Compound, Space group, Functional, Net moment [μB/formula unit]
SrLa3Al8, R3m, r²SCAN, 0.00